First-principles data

Crystal; Symmetry; System; Theory; Remark; Result; expt.
ordered BaSe0.5S0.5; R-3m; -; r2SCAN+rVV10; -; "average Bader charge of Ba 1.45 e; average Bader charge of Se -1.43 e; average Bader charge of S -1.47 e"; -
PdRhTe; P21/m; -; r²SCAN; -; "absorption cross section per unit volume of a small sphere in water from 400 to 700 nm 17 μm²/μm³; absorption cross section per unit volume of a small sphere in water from 700 to 1350 nm 5.2 μm²/μm³"; -
TaNbMn2; P4/mmm; -; r²SCAN; -; enthalpy of formation -0.05 eV per atom; -
Ca2LaMg2In2; R-3m; -; r²SCAN; -; "(ρλ)_max (worst transport axis) 43.5 ×10⁻¹⁶ Ω m²; transport spin polarization 29 %"; -
BaAs2; C2/c; -; GGA-PBEsol; doubtful; min. optical phonon freq. at Γ (imag. as negative) 26.14 cm-1; -
MnCo3Ni12; P4/mmm; -; PET-OMat-S (machine-learned potential); -; V/N 10.9 Å3/atom; -
YWN3; Ama2; -; r²SCAN; -; "square of the largest thickness-shear coupling factor k 2.9 %; maximum effective transverse piezoelectric coefficient e_31,f 0.74 C/m2; energy-harvesting figure of merit FOM_max 3.2 GPa"; -
double perovskite LiBa2OsO6; -; -; r²SCAN; -; K_0 95 GPa; -
GeGa2O4; Ama2; -; HSE06+BSE; -; "lowest direct exciton binding energy 0.692 eV; energy of the first bright exciton 4.062 eV; index of refraction n at a wavelength of 589 nm accounting for electron-hole attraction 2.091"; -
Ta6NiSn2; P-62m; -; r²SCAN; -; "Im ε_inter at ħω = 3 eV 15; Im ε_inter at ħω = 5 eV 12"; -
Ruddlesden-Popper Ba2PbO4; I4/mmm; -; r²SCAN; -; "ΔE_hull 0.0 meV/atom; atomisation energy per atom 4.82 eV per atom; density 7.29 g/cc; spin-orbit-corrected formation energy per atom -2.183 eV per atom"; density 7.34 g/cm³ (tetragonal)
SiCl4; I-43m; -; r2SCAN0; -; calculated VBM–CBM gap 8.36 eV; -
VCo2Ni; R-3m; (02-21)-oriented surface; GGA-PBEsol; -; γ_surf 3.05 J/m^2; -
LaCuTeS; P2_1/c; magnesium incorporated on the lanthanum sublattice (Mg_La), in the growth that favours it most; r2SCAN with HSE06 band edges; -; defect formation energy E^f for a mid-gap Fermi level 1.05 eV; -
Fr3PoF8; I-42m; -; r²SCAN; -; Curie–Weiss temperature 263 K; -
Ba2TlPCl2; P-6m2; +3% biaxial strain in the (0001) plane; r²SCAN; -; "a 4.633 Å; c-axis lattice parameter 11.71 Å; density 4.430 g/cc; average nearest-neighbor distance 3.260 Å; shortest bond length from Ba to its first coordination sphere 3.214 Å; strain along the (0001) plane normal -1.841 %"; -
AuF2; Immm; -; r2SCAN+rVV10; -; "largest phonon frequency in the Brillouin zone 450 cm-1; highest Γ-point LO phonon wavenumber 450 cm-1; arithmetic mean of the phonon frequencies 213 cm-1; Debye temperature θ_D from the average phonon frequency 409 K; maximum phonon gap 12 cm-1; E_ZPE 39.7 meV/atom"; -
ordered Sr0.25Ca0.75O; Pm-3m; self-localized hole; r²SCAN; -; self-trapping energy 0.41 eV; -
ScMg2Ni; I4/mmm; -; r²SCAN; -; K_0 58 GPa; -
Cs2KInBi2; Ibam; -; r2SCAN shifted to the HSE06 gap with spin–orbit coupling; -; "calculated absorption onset energy minus bandgap 0.20 eV; direct absorption onset at α = 10 μm⁻¹ 1.33 eV; direct contribution to the absorption coefficient at 589 nm 23 per μm; η_max of an ideal 0.5 μm thick solar cell (direct transitions only) 9.4 %"; -
Pd8Al2Se; C2/m; -; r²SCAN; -; "plasma frequency ω_p 3.78 eV; r.m.s. Fermi speed 4.64 ×10⁵ m/s; product of electrical resistivity ρ and carrier mean free path λ 17.1 ×10⁻¹⁶ Ω m²; plasma frequency along the direction where it is lowest 3.09 eV; maximum plasma energy ħω_p 4.52 eV; ρλ product along the best axis 12.8 ×10⁻¹⁶ Ω m²"; -
Co4SnS8; F-43m; (110)-oriented surface, terminated by a half-occupied layer of S, with Co, a half-occupied layer of S and Co2SnS4 beneath, from the bulk band edges; r²SCAN; -; valence band maximum below the vacuum level 5.99 eV; -
non-crystalline Hf0.59Ta0.41O2.21; -; -; r2SCAN+rVV10; a learned potential made the glass; "density 8.658 g/cc; Young's modulus (Y) 127.392 GPa; cation coordination number (mean) 6.115; average bond length d_avg 2.056 Å; energy of formation from the elements -3.422 eV per atom"; -
Cr6CN3; P1; -; r²SCAN; -; "chromium 3d density of states at the Fermi energy per eV per chromium atom 0.33; carbon 2p density of states at the Fermi energy per eV per carbon atom 0.066; nitrogen 2p density of states at the Fermi energy per eV per nitrogen atom 0.044"; -
FePd6Te; P4/mmm; -; r²SCAN; -; site-resolved magnetic moment (Fe) 3.61 Bohr magnetons; -
Lu6FeSb2; P-62m; -; r2SCAN with spin–orbit coupling; -; orbital magnetic moment of iron with spins along the a axis 0.043 Bohr magnetons; -
TiVO4; Cm; (010)-oriented surface, TiVO4-terminated, with TiVO4 beneath, from the bulk band edges; r2SCAN+U; -; valence band maximum below the vacuum level 5.76 eV; -
Cu2TaO4; Cc; -; r²SCAN; -; enthalpy of formation -1.80 eV per atom; -
ordered LiI0.25Cl0.25Br0.5; I-4; -; HLE16; -; "mean electronic dielectric constant ε_∞ 2.334; direction-averaged n(0) 1.528; optical birefringence (extraordinary minus ordinary) -0.001"; -
RbGa(HPO3)2; P63mc; -; HSE; -; "calculated E_g (direct) 6.49 eV; calculated energy gap including spin-orbit interaction 6.49 eV"; -
YBCO-247 (Ba4Y2Cu7O15); -; -; r²SCAN; metallic, and in good metals electrons carry most of the heat; "B/G ratio 2.23; longitudinal sound velocity v_L 5.58 km/s; sound velocity v_T (shear mode) 2.95 km/s; average sound velocity 3.30 km/s; Debye temp. 414 K; minimum lattice contribution to the thermal conductivity 1.1 W/m-K"; -
ZrSn2O6; P42/mnm; (101) surface; r²SCAN; -; γ_surf 1.54 J/m^2; -